Calculated properties

Q: What does r2SCANh give for SrCuSeF in P4/nmm?
A: The cell volume V is 145.0 Å³ and the number of atoms in the cell is 8.

Task: estimate the r2SCANh result for Cu2AlBSe4 in I-4.
Answer: cell volume V (16 atoms) 306.9 Å³ and volume per atom 19.18 Å³

Task: estimate the r2SCAN+rVV10 result for Ba3Sc2H2O5 in I4/mmm.
Answer: cell volume V 395.5 Å³ and number of atoms in the cell 24

Task: estimate the PBEsol result for hexagonal La2O3 in P-3m1.
Answer: cell volume V (5 atoms) 79.70 Å³

Task: estimate the r2SCAN+rVV10 result for BaRhSi in P4/nmm.
Answer: cell volume V 165.2 Å³, number of formula units Z 2 and volume per atom 27.53 Å³

Q: What does PBEsol give for SrLaAgSTe2 in Cmcm?
A: The cell volume V is 678.6 Å³, the number of atoms in the cell is 24 and the volume per atom is 28.27 Å³.

Task: estimate the r²SCAN result for Pd2CoGe in I4/mmm.
Answer: cell volume V (Z = 2) 111.0 Å³

Task: estimate the r²SCAN result for Y2Cu7 in R-3m.
Answer: cell volume V (hexagonal axes) 821.9 Å³ and number of formula units Z 6